{"formula": "Hf₃V₂CN₄", "sg": "R3̄m", "xc": "DFT (LDA)", "unit cell volume (hexagonal axes, 30 atoms) [Å³]": 303.4}